Calculated properties

| crystal | symmetry | case | theory | result |
|---|---|---|---|---|
| La5N4H | C2/m | - | r2SCAN with the coupling to phonons | Sommerfeld coefficient γ in r2SCAN, with any correction for spin-orbit coupling 11.91 mJ/(mol K²) |
| VW4Mo4 | Fmmm | - | Eliashberg theory (on r2SCAN's linear response, with PBEsol's spin-orbit correction) | Sommerfeld coefficient γ in r2SCAN, with any correction for spin-orbit coupling 11.15 mJ/(mol K²); superconducting temperature by anisotropic Eliashberg theory in r2SCAN, with any correction for spin-orbit coupling 0.0 K; electron-phonon coupling λ 0.25; superconducting temperature by isotropic Eliashberg theory 0.0 K; product of λ and the phonons' mean square energy in r2SCAN, with any correction for spin-orbit coupling 151 meV²; logarithmic mean energy of the phonons that couple in r2SCAN, with any correction for spin-orbit coupling 22.4 meV |
| Ni5Al6 | P-3m1, No. 164 | spin-orbit: if heavy | r2SCAN with the coupling to phonons | Sommerfeld coefficient γ in r2SCAN, with any correction for spin-orbit coupling 13.48 mJ/(mol K²) |
| CsPt2P2 | C2/m, No. 12 | - | Eliashberg theory (on r2SCAN's linear response, with PBEsol's spin-orbit correction) | Sommerfeld coefficient γ in r2SCAN, with any correction for spin-orbit coupling 5.07 mJ/(mol K²); superconducting temperature by anisotropic Eliashberg theory in r2SCAN, with any correction for spin-orbit coupling 1.5 K; electron-phonon coupling λ 0.52; superconducting temperature by isotropic Eliashberg theory in r2SCAN, with any correction for spin-orbit coupling 1.1 K; London penetration depth without defects in r2SCAN, with any correction for spin-orbit coupling 71 nm; coherence length without defects in r2SCAN, with any correction for spin-orbit coupling 528 nm |
| Nb2B | Cmcm, No. 63 | spin-orbit: if heavy | r2SCAN with the coupling to phonons | Sommerfeld coefficient γ in r2SCAN, with any correction for spin-orbit coupling 6.04 mJ/(mol K²) |